DFT results

## CsPbSb [R-3m, #166]
r2SCAN+rVV10 results
unit cell volume (hexagonal axes): 761.8 Å³
number of atoms in the cell: 18
volume per atom: 42.32 Å³

## HfSnS4 [Pc, #7]
PBE results
unit cell volume (Z = 2): 255.5 Å³

## L12 Mn3Ir [Pm-3m, #221]
PBEsol results
unit cell volume: 47.48 Å³
number of atoms in the cell: 4

## ordered In0.5Ga0.5P0.75Sb0.25 [Cm, #8]
PET-OMat-S (machine-learned potential) results
unit cell volume (16 atoms): 411.7 Å³

## ZnSiN2 (zinc silicon nitride) [P3m1, #156]
vdW-DF-cx results
unit cell volume (Z = 1): 42.41 Å³

## NbSb2 [C2/m]
vdW-DF3-opt2 results
unit cell volume: 272.6 Å³
number of formula units Z: 4

## Rh2PdSn4 [R-3m]
r2SCAN results
unit cell volume (hexagonal axes, Z = 3): 427.4 Å³
volume per atom: 20.35 Å³

## MgMoO4 (magnesium molybdate) [Cmcm, #63]
SevenNet-l3i5 (machine-learned potential) results
unit cell volume (Z = 4): 333.3 Å³

## HfW2MoN4 [P-3m1]
r2SCAN results
unit cell volume: 83.56 Å³
number of atoms in the cell: 8

## Sr4ScMoO8 [P2/m, #10]
r2SCAN+U results
unit cell volume (14 atoms): 202.2 Å³

## ZrPdGa [P63/mmc, #194]
r2SCAN results
unit cell volume (6 atoms): 102.0 Å³

## La3LuN2Se2F2 [Cm, #8]
PBEsol results
unit cell volume: 414.9 Å³
number of formula units Z: 2
volume per atom: 20.75 Å³

## PtIn2 [Fm-3m]
PET-OMAD-S (machine-learned potential) results
unit cell volume: 259.0 Å³
number of atoms in the cell: 12

## LiInSb [P-3m1, #164]
r2SCAN results
unit cell volume (Z = 2): 166.1 Å³

## defect pyrochlore CsTaTeO6 [Imma, #74]
PBE results
unit cell volume (36 atoms): 569.2 Å³

## Lu3PbS4 [Pm-3m]
r2SCAN results
unit cell volume (8 atoms): 168.9 Å³

## Ba2SeS [P4/mmm]
r2SCAN results
unit cell volume: 141.5 Å³
number of formula units Z: 1

## CaAg9Al2 [I41/amd]
r2SCAN results
unit cell volume (48 atoms): 897.1 Å³

## HfTiN2 [P4/mmm]
PBEsol results
unit cell volume (4 atoms): 41.80 Å³

## Ga2AlAs2Sb [I-4m2]
r2SCAN results
unit cell volume (12 atoms): 297.1 Å³
volume per atom: 24.75 Å³

## MgCd2Se3 [Cc, #9]
PET-OMat-S (machine-learned potential) results
unit cell volume (24 atoms): 692.6 Å³

## MgPuCl6 [C2/m, #12]
r2SCAN+rVV10 results
unit cell volume (16 atoms): 419.0 Å³

## MgGa4P4S [R3m]
PET-MAD-S 1.6 (machine-learned potential) results
unit cell volume (hexagonal axes, Z = 3): 622.9 Å³

## TiFe2Cd [P4/mmm, #123]
r2SCAN+rVV10 results
remark: doubtful
unit cell volume: 59.65 Å³
number of formula units Z: 1